Compound  Symmetry  Functional  Unit-cell volume [Å³]  Number of atoms in the cell
tantalum (Ta)  Im$\bar{3}$m, no. 229  EAM (force field)  36.07  2